We ran r2SCAN+U on Li2CoMn7Fe2W4O24 in P1 and found that its conventional cell volume (40 atoms) is 441.6 Å³. When BaPb₆ in Cmcm, No. 63 is calculated with DFT (PBEsol), the cell volume V is 1004 Å³, the number of formula units Z is 4 and the volume per atom is 35.86 Å³. When BiSbSeTe2 in R3m is calculated with MACE-MPA-0+D3(BJ) (machine-learned potential), the unit cell volume (hexagonal axes, Z = 3) is 465.1 Å³. We ran r2SCAN+SOC on Al₄P₂AsSb in R3m, No. 160 and found that its unit cell volume (hexagonal axes) is 556.0 Å³, its number of formula units Z is 3 and its volume per atom is 23.17 Å³.